InRhF6 (space group R-3) by DFT-HSE06 => cell volume V (hexagonal axes) 331.2 Å³, number of atoms in the cell 24